DFT results

With MACE-MPA-0 (machine-learned potential), we obtain for MnGaGe (space group Fmmm, orthorhombic) a volume of the conventional unit cell (24 atoms) of 359.4 Å³ and a volume per atom of 14.98 Å³.

With DFT (r2SCAN), we obtain for ZrAu2 (space group I4/mmm, tetragonal) a volume of the conventional unit cell (Z = 2) of 112.5 Å³.

With PET-OMat-S (machine-learned potential), we obtain for Mg2CoZn2Cu (space group C2/m, monoclinic) a volume of the conventional unit cell of 178.9 Å³, a number of atoms in the cell of 12 and a volume per atom of 14.91 Å³.

Calculations on Ag2PbGeCl6 (space group R3, rhombohedral) with DFT-PBEsol yield a volume of the conventional unit cell (hexagonal axes) of 771.8 Å³ and a number of atoms in the cell of 30.

With DFT (r2SCAN), we obtain for γ''-NbNi3 (space group I4/mmm) a volume of the conventional unit cell of 96.32 Å³, a number of formula units Z of 2 and a volume per atom of 12.04 Å³.

With r²SCAN+rVV10, we obtain for Ti6RuCu5 (space group Cmm2, orthorhombic) a volume of the conventional unit cell of 338.7 Å³ and a number of atoms in the cell of 24.

Calculations on W4MoC5 (space group Cm) with DFT-PBEsol yield a volume of the conventional unit cell of 205.1 Å³ and a number of formula units Z of 2.

With DFT-PBE, we obtain for PON (space group C2) a volume of the conventional unit cell of 558.9 Å³, a number of formula units Z of 10 and a volume per atom of 18.63 Å³.

Calculations on CdFe2SiO6 (space group P-3m1) with DFT-PBEsol yield a volume of the conventional unit cell (10 atoms) of 105.7 Å³ and a volume per atom of 10.57 Å³.

Calculations on Ca2MgS3 (space group P-3m1) with hybrid DFT (HSE06) yield a volume of the conventional unit cell (6 atoms) of 127.0 Å³.

Calculations on MnSn2F6 (space group P-3m1, trigonal) with r²SCAN+U+rVV10 yield a volume of the conventional unit cell of 135.6 Å³ and a number of formula units Z of 1.

Calculations on MoRuGe4 (space group P21/m) with DFT-PBEsol yield a volume of the conventional unit cell (12 atoms) of 183.5 Å³.

With r²SCAN+SOC, we obtain for TiAuB (space group Cmcm, orthorhombic) a volume of the conventional unit cell of 150.5 Å³ and a number of formula units Z of 4.

With DFT (r2SCAN), we obtain for KNaMg2Bi2 (space group P4mm, tetragonal) a volume of the conventional unit cell of 188.5 Å³ and a number of formula units Z of 1.

With DFT (r2SCAN), we obtain for Fe3N2 (space group I4/mmm, tetragonal) (remark: not the ground state; doubtful: the cells may be in different spin or electronic states, so their differences needn't come from the stated change) a volume of the conventional unit cell of 98.34 Å³ and a number of formula units Z of 2.

With r²SCAN+rVV10, we obtain for arsenic triiodide (space group P-31m, trigonal) a volume of the conventional unit cell of 298.2 Å³ and a number of atoms in the cell of 8.